Calculated properties

ScCoCuIn in F-43m by r2SCAN -> unit cell volume (16 atoms) 256.0 Å³